Crystal & Symmetry & Theory & Peak center of the strongest Raman line [cm^-1] & % of total integrated Raman intensity in the dominant peak & Raman efficiency (strongest line) [×10⁻⁹ per cm per sr] & Raman scattering efficiency integrated over the whole spectrum [×10⁻⁹ per cm per sr] & Average electronic dielectric constant \\
\hline
zinc indium aluminum sulfide (ZnInAlS₄) & I4̄ & DFT-r2SCAN & 216 & 43 & 810 & 1900 & 5.10 \\
Rb2SrP2O7 & C2/c & DFT-r2SCAN & 1026 & 34 & 38 & 110 & 2.47 \\
gold indium telluride (AuInTe₂) & I4̄2m & r2SCAN+rVV10 and r2SCAN & 114 & 37 & 9700 & 26000 & 8.61 \\
BaCaMgAsP & Cmc2₁ & r2SCAN+rVV10 and r2SCAN & 308 & 17 & 550 & 3200 & 7.78 \\